First-principles data

GGA-PBE gives NdN (space group P63mc) a crystallographic density Dx of 6.50 g cm⁻³ and a ΔE vs. competing phases of 47 meV per atom. As measured, NdN (Fm-3m) has a density of 7.7 g/cm³ (X-ray density).